r2SCAN+U predicts that tin niobium molybdenum oxide (SnNbMoO₆) (P4₂nm, #102) (calculated at 600 K) has a median free path ℓ of the phonons that carry heat of 30 nm, a thermal-conductivity-weighted median phonon group velocity of 3.6 km/s and a median τph (heat carriers) of 7.6 ps.